Computed values

* ZrSeBr (No. 59): r2SCAN absolute reflectance anisotropy between polarizations at 633 nm 20 points